Calculated properties

HfZr2 (Cmcm), (131) surface by the study of adsorption in HSE06+D4 (starting from r2SCAN's structures) → ΔE_ads of H (HSE06-D4) -1.31 eV
Hf3TiN4 (01-18) surface (R-3m) by the study of adsorption in HSE06+D4 (starting from r2SCAN's structures) → ΔE_ads of H (HSE06-D4) -0.75 eV